First-principles data

Within r2SCAN+rVV10, sodium tetrachlorozincate (Na2ZnCl4) (Pnma) is found to have a net magnetic moment per formula unit of 0.00 μB.

Fe7Ga3As (P63/mmc) was studied in DFT-r2SCAN, where its net moment per formula unit equals 18.06 μB.

SnGe2N4 (Fd-3m) was studied in DFT-r2SCAN, where its magnetic moment equals 0.00 μB/formula unit.

CaB2C4 (Amm2) was studied in DFT-r2SCAN, where its total spin moment equals 0.00 μB per formula unit.

Within DFT-r2SCAN, Ac3Ir (R-3m) is found to have a total magnetic moment per formula unit of 0.29 μB.

Within DFT-r2SCAN, V4NiB4H (Imm2) is found to have a total spin moment of 0.00 μB per formula unit.

TaNi7 (Fm-3m) was studied in r2SCAN-L (remark: doubtful; another spin order may be lower), where its total spin moment equals 1.91 μB per formula unit.

LaNiCu4 (P-6m2) was studied in DFT-r2SCAN, where its magnetic moment per formula unit equals 0.00 μB.

VB2O4 (C2/c) was studied in r2SCAN+U, where its magnetic moment per formula unit equals 0.00 μB.

B20 manganese monosilicide was studied in DFT-PBEsol, where its net magnetic moment per formula unit equals 0.90 μB.

Within DFT-r2SCAN, Rh3F4 (P-1) (remark: the magnetic order is undecided) is found to have a magnetic moment per formula unit of 0.2 μB.

EuNi12B6 (R-3m) was studied in DFT-PBE, where its net moment equals 0.00 μB per formula unit.

Gd3Co2B6 (P63/m) was studied in PBE+U (remark: another spin order may be lower), where its net magnetic moment equals 22.21 μB per formula unit.

TaNiPt (P3112) was studied in DFT-r2SCAN, where its net moment per formula unit equals 0.00 μB.

demicheleite-(Cl) (bismuth sulfide chloride) was studied in HSEsol, where its total spin moment equals 0.00 μB/formula unit.

Within DFT-r2SCAN, Cu3NiV4O14 (P1) (remark: another spin order may be lower) is found to have a total spin moment of 5.00 μB per formula unit.